Computed values

We ran r2SCAN, from the Fermi surface on LiSrCu (C2/m, no. 12) and found that its average plasma frequency is 3.94 eV.
When RuW₃CN₃ (Amm2, no. 38) is calculated with HSE06 hybrid DFT, the mean atomic volume is 10 A^3/atom.